At the the study of adsorption in HSE06 (starting from r2SCAN+rVV10's structures) level, the (102) facet of tetragonal AlGaCu2Te4 (I-42m) shows a ΔE_O* (HSE06) of 0.86 eV, a ΔE_S* (HSE06) of 0.27 eV and a difference in adsorption energies (O minus S) at the HSE06 level of 0.592 eV.